1. BaIn2Ga in Amm2, orthorhombic: r2SCAN meta-GGA ε2 at 0.5 eV excluding the intraband (Drude) term 65, ε2 at 0.75 eV excluding the intraband (Drude) term 55, ε2 at 1 eV excluding the intraband (Drude) term 42, ε2 at 1.25 eV excluding the intraband (Drude) term 32, ε2 at 1.5 eV excluding the intraband (Drude) term 27, ε2 at 2 eV excluding the intraband (Drude) term 29
2. ScZrSb in I4/mmm, tetragonal: r2SCAN meta-GGA ε2 at 0.5 eV excluding the intraband (Drude) term 61, ε2 at 0.75 eV excluding the intraband (Drude) term 41, ε2 at 1 eV excluding the intraband (Drude) term 20, ε2 at 1.25 eV excluding the intraband (Drude) term 18, ε2 at 1.5 eV excluding the intraband (Drude) term 16, ε2 at 2 eV excluding the intraband (Drude) term 14
3. Zr6Ga3C2N in C2/m, monoclinic: r2SCAN meta-GGA ε2 at 3 eV excluding the intraband (Drude) term 13, ε2 at 5 eV excluding the intraband (Drude) term 9.1
4. TaAs2 in C2/m: r2SCAN meta-GGA ε2 at 3 eV excluding the intraband (Drude) term 19, ε2 at 5 eV excluding the intraband (Drude) term 18
5. La3Rh7Sb4 in C2/m, monoclinic: r2SCAN meta-GGA ε2 at 3 eV excluding the intraband (Drude) term 12, ε2 at 5 eV excluding the intraband (Drude) term 8.6
6. Ag4In3Sn in Pmm2, orthorhombic: r2SCAN meta-GGA ε2 at 0.5 eV excluding the intraband (Drude) term 136, ε2 at 0.75 eV excluding the intraband (Drude) term 80, ε2 at 1 eV excluding the intraband (Drude) term 57, ε2 at 1.25 eV excluding the intraband (Drude) term 37, ε2 at 1.5 eV excluding the intraband (Drude) term 31, ε2 at 2 eV excluding the intraband (Drude) term 22
7. MgPd3Al6 in P21/m, monoclinic: r2SCAN meta-GGA ε2 at 3 eV excluding the intraband (Drude) term 18, ε2 at 5 eV excluding the intraband (Drude) term 5.7
8. Ta2W in Cmcm: r2SCAN meta-GGA ε2 at 3 eV excluding the intraband (Drude) term 17, ε2 at 5 eV excluding the intraband (Drude) term 17
9. Ca4As2N in I4/mmm: r2SCAN meta-GGA ε2 at 0.5 eV excluding the intraband (Drude) term 23, ε2 at 0.75 eV excluding the intraband (Drude) term 11, ε2 at 1 eV excluding the intraband (Drude) term 8.9, ε2 at 1.25 eV excluding the intraband (Drude) term 4.8, ε2 at 1.5 eV excluding the intraband (Drude) term 1.9, ε2 at 2 eV excluding the intraband (Drude) term 0.17
10. LaZn3Ga4 in P4/mmm, tetragonal: r2SCAN meta-GGA ε2 at 0.5 eV excluding the intraband (Drude) term 124, ε2 at 0.75 eV excluding the intraband (Drude) term 61, ε2 at 1 eV excluding the intraband (Drude) term 39, ε2 at 1.25 eV excluding the intraband (Drude) term 31, ε2 at 1.5 eV excluding the intraband (Drude) term 27, ε2 at 2 eV excluding the intraband (Drude) term 26
11. NbRuIrPt in Pmmm, orthorhombic: r2SCAN meta-GGA ε2 at 0.5 eV excluding the intraband (Drude) term 20, ε2 at 0.75 eV excluding the intraband (Drude) term 24, ε2 at 1 eV excluding the intraband (Drude) term 31, ε2 at 1.25 eV excluding the intraband (Drude) term 32, ε2 at 1.5 eV excluding the intraband (Drude) term 40, ε2 at 2 eV excluding the intraband (Drude) term 51
12. Mg4IrPdGe2 in P-6m2, hexagonal: r2SCAN meta-GGA ε2 at 0.5 eV excluding the intraband (Drude) term 21, ε2 at 0.75 eV excluding the intraband (Drude) term 20, ε2 at 1 eV excluding the intraband (Drude) term 17, ε2 at 1.25 eV excluding the intraband (Drude) term 14, ε2 at 1.5 eV excluding the intraband (Drude) term 13, ε2 at 2 eV excluding the intraband (Drude) term 20
13. Y2NiRuAl in Imm2: r2SCAN meta-GGA ε2 at 0.5 eV excluding the intraband (Drude) term 70, ε2 at 0.75 eV excluding the intraband (Drude) term 46, ε2 at 1 eV excluding the intraband (Drude) term 27, ε2 at 1.25 eV excluding the intraband (Drude) term 23, ε2 at 1.5 eV excluding the intraband (Drude) term 21, ε2 at 2 eV excluding the intraband (Drude) term 19
14. Mg3PtCu2 in P-3m1, trigonal: r2SCAN meta-GGA ε2 at 3 eV excluding the intraband (Drude) term 5.8, ε2 at 5 eV excluding the intraband (Drude) term 3.7
15. La3Al4Si4 in Immm, orthorhombic: r2SCAN meta-GGA ε2 at 3 eV excluding the intraband (Drude) term 14, ε2 at 5 eV excluding the intraband (Drude) term 7.8
16. Zr2RhIr3Si4 in P-4m2, tetragonal: r2SCAN meta-GGA ε2 at 0.5 eV excluding the intraband (Drude) term 52, ε2 at 0.75 eV excluding the intraband (Drude) term 30, ε2 at 1 eV excluding the intraband (Drude) term 21, ε2 at 1.25 eV excluding the intraband (Drude) term 24, ε2 at 1.5 eV excluding the intraband (Drude) term 20, ε2 at 2 eV excluding the intraband (Drude) term 16